Task: estimate the PET-OMat-S (machine-learned potential) result for WPt3Cu2 (P4/mmm).
Answer: unit cell volume (Z = 1) 86.46 Å³

Task: estimate the r2SCAN+rVV10 result for Ti3Zn2Se2S6 (No. 212).
Answer: unit cell volume 1061 Å³ and number of atoms in the cell 52

Q: What does r2SCAN give for CdCu2Mg (No. 225)?
A: The conventional cell volume is 245.5 Å³ and the number of formula units Z is 4.

Q: What does r2SCAN give for CuHg2GaS4 (I-4)?
A: The unit cell volume is 352.5 Å³ and the number of atoms in the cell is 16.